1. Cu4CdZnSn2S8 (space group P-42m): r2SCAN + spin-orbit coupling (remark: The undoped crystal's own electrons and holes change the coefficient by 10 μV/K or more up to 10¹⁹ per cm³ at 600 K and up to 10²⁰ at 900 K, and the second set's often at heavier doping and lower temperature too. Those values, of which some even have their sign reversed, hang on the gap, and on giving electrons and holes the same relaxation time. r2SCAN usually makes a gap too narrow. HSE06 gives these bands a gap of 1.13 eV) electrical conductivity per relaxation time σ/τ of the undoped material at room temperature 0.0051 ×10¹⁸ per Ω m s, electrical conductivity per relaxation time σ/τ of the undoped material at 600 K 0.25 ×10¹⁸ per Ω m s, electrical conductivity per relaxation time σ/τ of the undoped material at 900 K 1.1 ×10¹⁸ per Ω m s
2. Sn2AgAs3 (space group Cc): r2SCAN + spin-orbit coupling (remark: The undoped crystal's own electrons and holes change the coefficient by 10 μV/K or more up to 10¹⁹ per cm³ at 300 K, up to 10²⁰ at 600 K and up to 10²⁰ at 900 K, and the second set's often at heavier doping and lower temperature too. Those values, of which some even have their sign reversed, hang on the overlap, and on giving electrons and holes the same relaxation time. r2SCAN can close a real gap. HSE06 gives these bands a gap of 0.04 eV) electrical conductivity per relaxation time σ/τ of the undoped material at room temperature 3.3 ×10¹⁸ per Ω m s, electrical conductivity per relaxation time σ/τ of the undoped material at 600 K 6.8 ×10¹⁸ per Ω m s, electrical conductivity per relaxation time σ/τ of the undoped material at 900 K 12 ×10¹⁸ per Ω m s
3. BiAlPd2Hf2 (space group I-42d): r2SCAN + spin-orbit coupling (remark: The undoped crystal's own electrons and holes change the coefficient by 10 μV/K or more up to 10¹⁹ per cm³ at 600 K and up to 10²⁰ at 900 K, and the second set's often at heavier doping and lower temperature too. Those values, of which some even have their sign reversed, hang on the gap, and on giving electrons and holes the same relaxation time. HSE06 gives these bands a gap of 0.56 eV) electrical conductivity per relaxation time σ/τ of the undoped material at room temperature 0.00048 ×10¹⁸ per Ω m s, electrical conductivity per relaxation time σ/τ of the undoped material at 600 K 0.12 ×10¹⁸ per Ω m s, electrical conductivity per relaxation time σ/τ of the undoped material at 900 K 0.96 ×10¹⁸ per Ω m s
4. AgYBaTe3 (space group Cmcm): HSE06 + spin-orbit coupling electrical conductivity per relaxation time σ/τ of the undoped material at 600 K 7.6e-05 ×10¹⁸ per Ω m s, electrical conductivity per relaxation time σ/τ of the undoped material at 900 K 0.0049 ×10¹⁸ per Ω m s
5. HfIn3Y3Se8 (space group R-3m): HSE06 + spin-orbit coupling σaa/τ at zero doping and T = 300 K 1.2e-05 ×10¹⁸ per Ω m s, σaa/τ at zero doping and T = 600 K 0.010 ×10¹⁸ per Ω m s, σaa/τ at zero doping and T = 900 K 0.13 ×10¹⁸ per Ω m s, intrinsic c-axis conductivity normalised by the relaxation time τ at room temperature 1.9e-05 ×10¹⁸ per Ω m s, intrinsic c-axis conductivity normalised by the relaxation time τ at 600 K 0.017 ×10¹⁸ per Ω m s, intrinsic c-axis conductivity normalised by the relaxation time τ at 900 K 0.20 ×10¹⁸ per Ω m s
6. Li3SmBi2 (space group P-3m1): hybrid DFT (HSE06) σaa/τ at zero doping and T = 300 K 1.5 ×10¹⁸ per Ω m s, σaa/τ at zero doping and T = 600 K 3.8 ×10¹⁸ per Ω m s, σaa/τ at zero doping and T = 900 K 7.2 ×10¹⁸ per Ω m s, intrinsic c-axis conductivity normalised by the relaxation time τ at room temperature 4.6 ×10¹⁸ per Ω m s, intrinsic c-axis conductivity normalised by the relaxation time τ at 600 K 9.8 ×10¹⁸ per Ω m s, intrinsic c-axis conductivity normalised by the relaxation time τ at 900 K 15 ×10¹⁸ per Ω m s
7. InAsSe3 (space group Cmc21): HSE06 + spin-orbit coupling σaa/τ at zero doping and T = 600 K 0.00015 ×10¹⁸ per Ω m s, σaa/τ at zero doping and T = 900 K 0.014 ×10¹⁸ per Ω m s, relaxation-time-normalized electrical conductivity of the undoped crystal parallel to the b axis at 600 K 4.4e-05 ×10¹⁸ per Ω m s, relaxation-time-normalized electrical conductivity of the undoped crystal parallel to the b axis at 900 K 0.0030 ×10¹⁸ per Ω m s, intrinsic c-axis conductivity normalised by the relaxation time τ at 600 K 5.2e-05 ×10¹⁸ per Ω m s, intrinsic c-axis conductivity normalised by the relaxation time τ at 900 K 0.0041 ×10¹⁸ per Ω m s
8. C12H8FeN10 (space group C2/m): r2SCAN + spin-orbit coupling electrical conductivity per relaxation time σ/τ of the undoped material at 900 K 0.00064 ×10¹⁸ per Ω m s
9. Pd2Ni2Ti2ZrAs4 (space group Pm): r2SCAN + spin-orbit coupling (remark: The undoped crystal's own electrons and holes change the coefficient by 10 μV/K or more up to 10²⁰ per cm³ at 300 K, up to 10²¹ at 600 K and up to 10²¹ at 900 K, and the second set's often at heavier doping and lower temperature too. Those values, of which some even have their sign reversed, hang on the overlap, and on giving electrons and holes the same relaxation time. r2SCAN can close a real gap. HSE06 gives these bands no gap) electrical conductivity per relaxation time σ/τ of the undoped material at room temperature 12 ×10¹⁸ per Ω m s, electrical conductivity per relaxation time σ/τ of the undoped material at 600 K 18 ×10¹⁸ per Ω m s, electrical conductivity per relaxation time σ/τ of the undoped material at 900 K 23 ×10¹⁸ per Ω m s
10. SnMgAg2Te4 (space group I-42m): HSE06 + spin-orbit coupling σaa/τ at zero doping and T = 600 K 0.0050 ×10¹⁸ per Ω m s, σaa/τ at zero doping and T = 900 K 0.082 ×10¹⁸ per Ω m s, intrinsic c-axis conductivity normalised by the relaxation time τ at 600 K 0.0044 ×10¹⁸ per Ω m s, intrinsic c-axis conductivity normalised by the relaxation time τ at 900 K 0.065 ×10¹⁸ per Ω m s
11. CuCaAs (space group P63/mmc): r2SCAN + spin-orbit coupling (remark: The undoped crystal's own electrons and holes change the coefficient by 10 μV/K or more up to 10¹⁹ per cm³ at 300 K, up to 10¹⁹ at 600 K and up to 10²⁰ at 900 K, and the second set's often at heavier doping and lower temperature too. Those values hang on the gap, and on giving electrons and holes the same relaxation time. r2SCAN usually makes a gap too narrow. HSE06 gives these bands a gap of 0.48 eV) electrical conductivity per relaxation time σ/τ of the undoped material at room temperature 0.58 ×10¹⁸ per Ω m s, electrical conductivity per relaxation time σ/τ of the undoped material at 600 K 3.4 ×10¹⁸ per Ω m s, electrical conductivity per relaxation time σ/τ of the undoped material at 900 K 8.3 ×10¹⁸ per Ω m s
12. Cu2SiSeS2 (space group Imm2): r2SCAN + spin-orbit coupling (remark: The undoped crystal's own electrons and holes change the coefficient by 10 μV/K or more up to 10¹⁹ per cm³ at 600 K and up to 10²⁰ at 900 K, and the second set's often at heavier doping and lower temperature too. Those values, of which some even have their sign reversed, hang on the gap, and on giving electrons and holes the same relaxation time. r2SCAN usually makes a gap too narrow. HSE06 gives these bands a gap of 1.26 eV) σaa/τ at zero doping and T = 300 K 0.00060 ×10¹⁸ per Ω m s, σaa/τ at zero doping and T = 600 K 0.21 ×10¹⁸ per Ω m s, σaa/τ at zero doping and T = 900 K 1.9 ×10¹⁸ per Ω m s, relaxation-time-normalized electrical conductivity of the undoped crystal parallel to the b axis at room temperature 9.2e-05 ×10¹⁸ per Ω m s, relaxation-time-normalized electrical conductivity of the undoped crystal parallel to the b axis at 600 K 0.026 ×10¹⁸ per Ω m s, relaxation-time-normalized electrical conductivity of the undoped crystal parallel to the b axis at 900 K 0.20 ×10¹⁸ per Ω m s
13. SbS2 (space group C2/m): r2SCAN + spin-orbit coupling (remark: The undoped crystal's own electrons and holes change the coefficient by 10 μV/K or more up to 10¹⁹ per cm³ at 900 K, and the second set's often at heavier doping and lower temperature too. Those values hang on the gap, and on giving electrons and holes the same relaxation time. r2SCAN usually makes a gap too narrow. HSE06 gives these bands a gap of 1.34 eV) electrical conductivity per relaxation time σ/τ of the undoped material at 600 K 0.0014 ×10¹⁸ per Ω m s, electrical conductivity per relaxation time σ/τ of the undoped material at 900 K 0.058 ×10¹⁸ per Ω m s
14. MoS2 (space group P-6m2): r2SCAN + spin-orbit coupling σaa/τ at zero doping and T = 900 K 0.0037 ×10¹⁸ per Ω m s, intrinsic c-axis conductivity normalised by the relaxation time τ at 900 K 0.0026 ×10¹⁸ per Ω m s
15. ordered CdTe0.5Se0.5 (space group P-4m2): r2SCAN + spin-orbit coupling (remark: The undoped crystal's own electrons and holes change the coefficient by 10 μV/K or more up to 10¹⁸ per cm³ at 900 K, and the second set's often at heavier doping and lower temperature too. Those values hang on the gap, and on giving electrons and holes the same relaxation time. r2SCAN usually makes a gap too narrow. HSE06 gives these bands a gap of 1.11 eV) electrical conductivity per relaxation time σ/τ of the undoped material at 600 K 0.0019 ×10¹⁸ per Ω m s, electrical conductivity per relaxation time σ/τ of the undoped material at 900 K 0.042 ×10¹⁸ per Ω m s
16. Cd2Ba5Sb4O2 (space group C2/m): r2SCAN + spin-orbit coupling (remark: The undoped crystal's own electrons and holes change the coefficient by 10 μV/K or more up to 10¹⁸ per cm³ at 300 K, up to 10²⁰ at 600 K and up to 10²⁰ at 900 K, and the second set's often at heavier doping and lower temperature too. Those values, of which some even have their sign reversed, hang on the gap, and on giving electrons and holes the same relaxation time. r2SCAN usually makes a gap too narrow. HSE06 gives these bands a gap of 0.37 eV) intrinsic conductivity per relaxation time σ/τ at room temperature along the least conductive axis 0.035 ×10¹⁸ per Ω m s, intrinsic conductivity per relaxation time σ/τ at 600 K along the least conductive axis 0.34 ×10¹⁸ per Ω m s, intrinsic conductivity per relaxation time σ/τ at 900 K along the least conductive axis 0.73 ×10¹⁸ per Ω m s
17. Zr2N2S (space group P-3m1): r2SCAN + spin-orbit coupling (remark: The undoped crystal's own electrons and holes change the coefficient by 10 μV/K or more up to 10¹⁸ per cm³ at 900 K, and the second set's often at heavier doping and lower temperature too. Those values hang on the gap, and on giving electrons and holes the same relaxation time. r2SCAN usually makes a gap too narrow. HSE06 gives these bands a gap of 1.42 eV) electrical conductivity per relaxation time σ/τ of the undoped material at 600 K 0.00071 ×10¹⁸ per Ω m s, electrical conductivity per relaxation time σ/τ of the undoped material at 900 K 0.023 ×10¹⁸ per Ω m s
18. Sr4Cu2O7 (space group P21/c): r2SCAN + spin-orbit coupling (remark: The undoped crystal's own electrons and holes change the coefficient by 10 μV/K or more up to 10¹⁹ per cm³ at 900 K, and the second set's often at heavier doping and lower temperature too. Those values hang on the gap, and on giving electrons and holes the same relaxation time. r2SCAN usually makes a gap too narrow) second-largest eigenvalue of the σ/τ tensor at zero doping and 600 K 0.00022 ×10¹⁸ per Ω m s, second-largest eigenvalue of the σ/τ tensor at zero doping and 900 K 0.0090 ×10¹⁸ per Ω m s, intrinsic conductivity per relaxation time σ/τ at 600 K along the least conductive axis 0.00015 ×10¹⁸ per Ω m s, intrinsic conductivity per relaxation time σ/τ at 900 K along the least conductive axis 0.0065 ×10¹⁸ per Ω m s
19. Bi2Te3-type In2Te3 (space group R-3m): HSE06 + spin-orbit coupling σaa/τ at zero doping and T = 300 K 84 ×10¹⁸ per Ω m s, σaa/τ at zero doping and T = 600 K 86 ×10¹⁸ per Ω m s, σaa/τ at zero doping and T = 900 K 91 ×10¹⁸ per Ω m s, intrinsic c-axis conductivity normalised by the relaxation time τ at room temperature 170 ×10¹⁸ per Ω m s, intrinsic c-axis conductivity normalised by the relaxation time τ at 600 K 170 ×10¹⁸ per Ω m s, intrinsic c-axis conductivity normalised by the relaxation time τ at 900 K 160 ×10¹⁸ per Ω m s
20. WSrN3 (space group P1): r2SCAN + spin-orbit coupling (remark: The undoped crystal's own electrons and holes change the coefficient by 10 μV/K or more up to 10¹⁸ per cm³ at 900 K, and the second set's often at heavier doping and lower temperature too. Those values hang on the gap, and on giving electrons and holes the same relaxation time. r2SCAN usually makes a gap too narrow. HSE06 gives these bands a gap of 1.92 eV) electrical conductivity per relaxation time σ/τ of the undoped material at 600 K 6.5e-05 ×10¹⁸ per Ω m s, electrical conductivity per relaxation time σ/τ of the undoped material at 900 K 0.0065 ×10¹⁸ per Ω m s
21. GaMgSm (space group P-62m): hybrid DFT (HSE06) σaa/τ at zero doping and T = 300 K 22 ×10¹⁸ per Ω m s, σaa/τ at zero doping and T = 600 K 23 ×10¹⁸ per Ω m s, σaa/τ at zero doping and T = 900 K 26 ×10¹⁸ per Ω m s, intrinsic c-axis conductivity normalised by the relaxation time τ at room temperature 77 ×10¹⁸ per Ω m s, intrinsic c-axis conductivity normalised by the relaxation time τ at 600 K 78 ×10¹⁸ per Ω m s, intrinsic c-axis conductivity normalised by the relaxation time τ at 900 K 81 ×10¹⁸ per Ω m s
22. ZnBeSi2P4 (space group I-4): r2SCAN + spin-orbit coupling σaa/τ at zero doping and T = 900 K 0.0011 ×10¹⁸ per Ω m s, intrinsic c-axis conductivity normalised by the relaxation time τ at 900 K 0.0012 ×10¹⁸ per Ω m s
23. In4P6N12S (space group Cm): r2SCAN + spin-orbit coupling (remark: The undoped crystal's own electrons and holes change the coefficient by 10 μV/K or more up to 10¹⁹ per cm³ at 900 K, and the second set's often at heavier doping and lower temperature too. Those values hang on the gap, and on giving electrons and holes the same relaxation time. r2SCAN usually makes a gap too narrow. HSE06 gives these bands a gap of 1.52 eV) electrical conductivity per relaxation time σ/τ of the undoped material at 600 K 0.00046 ×10¹⁸ per Ω m s, electrical conductivity per relaxation time σ/τ of the undoped material at 900 K 0.018 ×10¹⁸ per Ω m s
24. K2SiAs2 (space group Ibam): r2SCAN + spin-orbit coupling σaa/τ at zero doping and T = 900 K 0.0014 ×10¹⁸ per Ω m s, relaxation-time-normalized electrical conductivity of the undoped crystal parallel to the b axis at 900 K 0.00092 ×10¹⁸ per Ω m s, intrinsic c-axis conductivity normalised by the relaxation time τ at 900 K 0.0056 ×10¹⁸ per Ω m s